DFT results

According to HSE06+SOC, the interface of AlP with AlGaP (Al fraction 0.375), (001) orientation, at the in-plane lattice constant of AlP has a conduction band offset Ec(Al0.375Ga0.625P) − Ec(AlP) of 0.351 eV, a valence band offset Ev(AlP) − Ev(Al0.375Ga0.625P) of -0.398 eV, a calculated Eg(AlP) of 2.250 eV and a calculated Eg(Al0.375Ga0.625P) of 2.203 eV.

According to HSE06+SOC, the interface of GaAsSb (Sb fraction 0.75) with GaAsSb (Sb fraction 0.375), (001) orientation, at the in-plane lattice constant of InP has a conduction band offset Ec(GaAs0.625Sb0.375) − Ec(GaAs0.25Sb0.75) of -0.256 eV, a valence band offset Ev(GaAs0.25Sb0.75) − Ev(GaAs0.625Sb0.375) of 0.259 eV, a calculated Eg(GaAs0.25Sb0.75) of 0.634 eV and a calculated Eg(GaAs0.625Sb0.375) of 0.637 eV.

According to a dielectric-dependent hybrid+SOC, BaSnO3/BaZr0.25Sn0.75O3 on BaSnO3(001) (remark: this method failed a lab check: barrier for electrons) has a conduction band offset Ec(BaZr0.25Sn0.75O3) − Ec(BaSnO3) of 1.67 eV.

At the HSE06+SOC level, the interface of In0.875Ga0.125As0.125P0.875 with In0.8125Ga0.1875As0.75P0.25, (001) orientation, at the in-plane lattice constant of InP shows a conduction band offset Ec(In0.8125Ga0.1875As0.75P0.25) − Ec(In0.875Ga0.125As0.125P0.875) of -0.270 eV, a valence band offset Ev(In0.875Ga0.125As0.125P0.875) − Ev(In0.8125Ga0.1875As0.75P0.25) of -0.301 eV, a calculated Eg(In0.875Ga0.125As0.125P0.875) of 1.239 eV and a calculated Eg(In0.8125Ga0.1875As0.75P0.25) of 0.668 eV.

At the HSE06+SOC level, the interface of SiGe (Ge fraction 0.9375) with SiGe (Ge fraction 0.78125), (110) orientation, at the in-plane lattice constant of Si0.0625Ge0.9375 shows a conduction band offset Ec(Si0.21875Ge0.78125) − Ec(Si0.0625Ge0.9375) of -0.014 eV, a valence band offset Ev(Si0.0625Ge0.9375) − Ev(Si0.21875Ge0.78125) of 0.107 eV, a calculated Eg(Si0.0625Ge0.9375) of 0.782 eV and a calculated Eg(Si0.21875Ge0.78125) of 0.876 eV.

At the HSE06+SOC level, the interface of AlAsP (P fraction 0.8125) with ZnCdS (Zn fraction 0.625), (110) orientation, at the in-plane lattice constant of Al0.3125Ga0.6875P (remark: this method failed a lab check: barrier for electrons) shows a conduction band offset Ec(Zn0.625Cd0.375S) − Ec(AlAs0.1875P0.8125) of -0.023 eV.

At the HSE06+SOC level, the interface of AlGaP (Al fraction 0.0625) with AlGaP (Al fraction 0.9375), (001) orientation, at the in-plane lattice constant of Al0.1875Ga0.8125P shows a conduction band offset Ec(Al0.9375Ga0.0625P) − Ec(Al0.0625Ga0.9375P) of -0.526 eV, a valence band offset Ev(Al0.0625Ga0.9375P) − Ev(Al0.9375Ga0.0625P) of 0.516 eV, a calculated Eg(Al0.0625Ga0.9375P) of 2.22 eV and a calculated Eg(Al0.9375Ga0.0625P) of 2.21 eV.

At the HSE06+SOC level, Al0.4375Ga0.5625As/Al0.6875Ga0.3125As0.25P0.75 on GaAs(001) shows a conduction band offset Ec(Al0.6875Ga0.3125As0.25P0.75) − Ec(Al0.4375Ga0.5625As) of -0.461 eV, a valence band offset Ev(Al0.4375Ga0.5625As) − Ev(Al0.6875Ga0.3125As0.25P0.75) of 0.378 eV, a calculated Eg(Al0.4375Ga0.5625As) of 1.92 eV and a calculated Eg(Al0.6875Ga0.3125As0.25P0.75) of 1.83 eV.

According to HSE06+SOC, the interface of AlN with AlGaN (Al fraction 0.0625), (0001) orientation, at the in-plane lattice constant of AlN has a conduction band offset Ec(Al0.0625Ga0.9375N) − Ec(AlN) of -1.347 eV, a calculated Eg(AlN) of 5.636 eV and a calculated Eg(Al0.0625Ga0.9375N) of 3.453 eV.

At the HSE06+SOC level, the interface of InAlN (In fraction 0.1875) with GaN, (0001) orientation, at the in-plane lattice constant of AlN shows a conduction band offset Ec(GaN) − Ec(In0.1875Al0.8125N) of -0.187 eV, a calculated Eg(In0.1875Al0.8125N) of 3.61 eV and a calculated Eg(GaN) of 3.32 eV.

According to HSE06+SOC, the interface of InAsP (P fraction 0.875) with InP, (110) orientation, at the in-plane lattice constant of InP has a conduction band offset Ec(InP) − Ec(InAs0.125P0.875) of 0.035 eV, a valence band offset Ev(InAs0.125P0.875) − Ev(InP) of 0.105 eV, a calculated Eg(InAs0.125P0.875) of 1.244 eV and a calculated Eg(InP) of 1.384 eV.

At the a dielectric-dependent hybrid+SOC level, PbZrO3/BaGeO3 on NdScO3(001) (remark: this method failed a lab check: barrier for electrons) shows a conduction band offset Ec(BaGeO3) − Ec(PbZrO3) of -2.250 eV.

At the HSE06+SOC level, the interface of HgCdS (Hg fraction 0.5) with InP, (110) orientation, at the in-plane lattice constant of InP (remark: this method failed a lab check: barrier for electrons) shows a conduction band offset Ec(InP) − Ec(Hg0.5Cd0.5S) of 0.637 eV.

According to HSE06+SOC, the interface of HgMgS (Hg fraction 0.125) with HgZnSe (Hg fraction 0.0625), (001) orientation, at the in-plane lattice constant of GaAs has a conduction band offset Ec(Hg0.0625Zn0.9375Se) − Ec(Hg0.125Mg0.875S) of -0.123 eV, a valence band offset Ev(Hg0.125Mg0.875S) − Ev(Hg0.0625Zn0.9375Se) of -1.22 eV, a calculated Eg(Hg0.125Mg0.875S) of 3.42 eV and a calculated Eg(Hg0.0625Zn0.9375Se) of 2.07 eV.

At the HSE06+SOC level, Si0.625Ge0.375/Si on Ge(001) shows a conduction band offset Ec(Si) − Ec(Si0.625Ge0.375) of -0.314 eV, a valence band offset Ev(Si0.625Ge0.375) − Ev(Si) of 0.180 eV, a calculated Eg(Si0.625Ge0.375) of 0.602 eV and a calculated Eg(Si) of 0.469 eV.

At the HSE06+SOC level, GaN/In0.375Al0.5Ga0.125N on ZnO(0001) shows a conduction band offset Ec(In0.375Al0.5Ga0.125N) − Ec(GaN) of -0.393 eV and a calculated Eg(GaN) of 3.036 eV.